* Ge2InGaBi2Se2 in P3m1, 1 + 1 superlattice: r2SCAN+D3(BJ) directionally averaged hole effective mass (harmonic mean) 0.254 m₀
* orthorhombic CsAuUS$_3$ in No. 63: HSE06 hybrid DFT computed minimum vertical gap between the valence and conduction bands 2.35 eV
* trigonal Ca$_3$La$_2$Mg$_4$ in No. 164: r2SCAN meta-GGA (remark: metallic, and in good metals electrons carry most of the heat) bulk/shear modulus ratio 1.86, speed of longitudinal sound waves 4.15 km s⁻¹, transverse sound velocity 2.32 km s⁻¹, average acoustic velocity 2.59 km s⁻¹, Debye characteristic temperature 240 K, κ$_{min}$ 0.48 W/m-K
* trigonal CdZnTe$_2$ in No. 156, point defect $\mathrm{Cd_{i}}$, at the allowed chemical potentials that minimize its formation energy: r2SCAN+rVV10 with HSE06 band edges (remark: further charges may be stable) formation energy in the +2 charge state with the Fermi level at the valence band maximum -0.01 eV, formation energy in the +1 charge state with the Fermi level at the valence band maximum 0.81 eV, formation energy in the 0 charge state with the Fermi level at the valence band maximum 1.92 eV
* LiNbRuSi in F-43m: DFT-LDA ν$_{VRH}$ 0.291, polycrystalline P-wave velocity 6.773 km s⁻¹, aggregate shear-wave velocity V$_S$ 3.676 km s⁻¹, elastic Debye temperature θ$_D$ 517.6 K
* monoclinic LiCdCl$_3$ in No. 11: r2SCAN+rVV10 electron mass parallel to the b-axis 0.39 m₀, effective electron mass at 20° to the [101] direction 0.50 m₀, effective electron mass at 2° to the [10$\bar{1}$] direction 0.52 m₀
* orthorhombic Y$_3$CrSe$_6$ in No. 58: r2SCAN meta-GGA density of states effective mass for electrons 0.28 m₀, N$_c$ at 300 K 3.8e+18 cm^-3, energy of the next same-spin conduction band above the lowest conduction band 0.23 eV, ΔE from CBM to opposite-spin CBM 0.24 eV, effective mass of a hole (m*$_h$) 0.55 m₀, DOS effective mass m*$_{DOS}$ (holes) 0.47 m₀
* monoclinic Ga$_2$Ti$_7$O$_6$ in No. 12: r2SCAN meta-GGA percentage change in lattice constant a for a volume change of 1% 0.30, percent change in lattice parameter b per 1% change in volume 0.35, percent expansion of the c axis for 1% volume expansion 0.35
* orthorhombic CsMn$_2$V$_2$O$_7$Cl in No. 28: HSE06 hybrid DFT max abs(m) in Mn atomic spheres 4.16 μB
* tetragonal LaCoNb$_2$O$_7$Br in No. 123, (001) plane strained biaxially by -1.5%: r2SCAN meta-GGA lattice parameter a 3.829 angstrom, unit cell dimension c 11.99 angstrom, ρ 5.437 g/cm³, average nearest-neighbour interatomic distance 2.051 angstrom, minimum first-shell distance around Br 2.708 angstrom, first-shell Br bond distance (max.) 2.708 angstrom
* monoclinic CdZnSbAs in No. 14: r2SCAN's bands fitted to HSE06's (with spin-orbit coupling) input bandgap (HSE06+SOC) 0.57 eV
* skutterudite-type NiP$_3$: phonons alone in r2SCAN, at 300 K electronic mean free path ℓ at T = 300 K calculated with r²SCAN 3.7 nm